Calculated properties

PBEsol run on KCrH₃ [Pm3̄m] finished: conventional cell volume = 56.87 Å³, number of formula units Z = 1, volume per atom = 11.37 Å³
r2SCAN run on Zr₄Cu [C2/m] finished: unit-cell volume = 209.0 Å³, number of atoms in the cell = 10
PBEsol run on Zr₆VGa₂ [P6̄2m] finished: unit cell volume (9 atoms) = 177.9 Å³, volume per atom = 19.77 Å³
r2SCAN run on PtCuPS₂ [Cmc2₁] finished: cell volume = 331.8 Å³, number of atoms in the cell = 20
PBE run on ordered CuGa₀.₅Al₁.₅ [Pmmm] finished: cell volume (6 atoms) = 99.03 Å³
GFN1-xTB (tight binding) run on In₄P₂AsSb [I4̄2m] finished: cell volume = 917.0 Å³, number of formula units Z = 4, volume per atom = 28.66 Å³
CHGNet 0.3.0 (machine-learned potential) run on ScNi5 [P6/mmm] finished: unit cell volume = 76.69 Å³, number of formula units Z = 1, volume per atom = 12.78 Å³
r2SCAN run on B₂NP [P3m1] finished: cell volume V = 35.14 Å³, number of atoms in the cell = 4
r2SCAN run on OsSi₂ (osmium disilicide) [Cmce] finished: unit cell volume = 677.9 Å³, number of formula units Z = 16
r2SCAN run on NaInSn₂ [P2₁2₁2₁] finished: unit cell volume (16 atoms) = 480.2 Å³
r2SCAN+rVV10 run on Pb₅Hg₂Br₁₀ [Amm2] finished: unit cell volume = 1042 Å³, number of atoms in the cell = 34, volume per atom = 30.64 Å³
PBEsol run on ScAlN2 [I41/amd] finished: unit cell volume = 158.4 Å³, number of formula units Z = 4, volume per atom = 9.900 Å³
r2SCAN+U run on WMoI2Br4 [Pmma] finished: unit-cell volume (16 atoms) = 573.0 Å³
LDA run on B19 TiPt [Pmma] finished: conventional cell volume = 59.00 Å³, number of formula units Z = 2, volume per atom = 14.75 Å³
GFN1-xTB (tight binding) run on Ag₁₂CuAu [Cmmm] finished: conventional cell volume = 520.8 Å³, number of atoms in the cell = 28
PBEsol run on cubic niobium-tin finished: unit cell volume = 145.4 Å³, number of formula units Z = 2
r2SCAN+D3(BJ) run on SbGaTe3 [P21/m] finished: unit cell volume = 322.9 Å³, number of atoms in the cell = 10
PET-OMat-S (machine-learned potential) run on TaIr₅ [C2/m] finished: volume of the conventional unit cell = 179.8 Å³, number of atoms in the cell = 12
r2SCAN run on Sc₂InAlN₄ [Cm] finished: conventional cell volume = 176.0 Å³, number of formula units Z = 2, volume per atom = 11.00 Å³
PET-MAD-S 1.6 (machine-learned potential) run on W2Ag2CuAl3 [P4mm] finished: unit cell volume = 121.0 Å³, number of formula units Z = 1
r2SCAN+D4 run on cotunnite-type calcium hydride [Pnma] finished: volume of the conventional unit cell (12 atoms) = 140.0 Å³
PET-OMat-S (machine-learned potential) run on MnNiO2 [P4/mmm] (remark: not the ground state) finished: unit cell volume = 41.87 Å³, number of atoms in the cell = 4
PBEsol run on SnHg₄SeTe₄ [Imm2] finished: unit cell volume (20 atoms) = 701.4 Å³, volume per atom = 35.07 Å³
r2SCAN+rVV10 run on Ni₂Cu₃Bi₃ [P3] finished: volume of the unit cell (72 atoms) = 1442 Å³
r2SCAN+D3(BJ) run on rhombohedral arsenic finished: cell volume V (hexagonal axes, 6 atoms) = 129.2 Å³
PBE run on fluorite-type niobium dihydride [Fm3̄m] finished: cell volume V (12 atoms) = 94.24 Å³
PBE+D3(BJ) run on AlB5Sb6 [P-6m2] finished: unit-cell volume (Z = 1) = 255.1 Å³
PBEsol run on wurtzite SiGe finished: cell volume = 84.89 Å³, number of formula units Z = 2, volume per atom = 21.22 Å³
PBE+D3(BJ) run on zinc-blende gallium arsenide [F4̄3m] finished: cell volume (8 atoms) = 184.9 Å³, volume per atom = 23.11 Å³
PBE run on CeO₂ (ceria) [I4₁/amd] finished: cell volume V = 218.7 Å³, number of atoms in the cell = 12
HSE06 run on Na2HgSiTe4 [I-42m] finished: unit cell volume = 569.4 Å³, number of formula units Z = 2
HSE06 run on MgZn₂BeO₄ [I4̄2m] finished: unit-cell volume = 166.1 Å³, number of atoms in the cell = 16